crystal & symmetry & functional & bulk modulus [GPa] \\
\hline
BaPdZn$_{2}$Ga & No. 44 & r2SCAN & 52 \\
Ca$_{5}$(BO$_{3}$)$_{3}$F & No. 8 & r2SCAN & 96 \\
C8H2Ni2O6 & R3m & r2SCAN+rVV10 & 19 \\
thallium magnesium fluoride & No. 221 & r2SCAN & 80 \\
Ba$_{6}$Sr$_{2}$RhAu & No. 225 & r2SCAN & 16 \\
MoRu$_{7}$ & No. 187 & r2SCAN & 329 \\
In$_{3}$CrO$_{6}$ & No. 148 & r2SCAN+U & 179 \\
W2N3 & Cm & r2SCAN & 287 \\